Simulation summary

Within HSE06+D3, Sb8Se3S9 (P-1) is found to have a unit-cell volume of 943.2 Å³, a number of atoms in the cell of 40 and a volume per atom of 23.58 Å³.

Within rVV10, SiSTe (P2_1/c, no. 14) is found to have a unit-cell volume of 351.4 Å³ and a number of formula units Z of 4.

Within revPBE+D3, Pb (Fm-3m) is found to have a unit-cell volume (4 atoms) of 120.3 Å³.

Ba2PtCu (R3m, no. 160) was studied in PET-OMat-S (machine-learned potential), where its unit-cell volume (hexagonal axes) equals 450.7 Å³ and its number of formula units Z equals 3.